With r²SCAN+U, from the elastic constants, we obtain for AuGe7V16O48 (space group P1) a vL (polycrystal) of 7.49 km s⁻¹, a vt (polycrystal) of 3.96 km s⁻¹ and a ΘD (elastic) of 591 K.
With r²SCAN+U, from the elastic constants, we obtain for NiPd4O5 (space group P4_2/m) a vL (polycrystal) of 5.47 km s⁻¹, a vt (polycrystal) of 2.35 km s⁻¹ and a ΘD (elastic) of 333 K.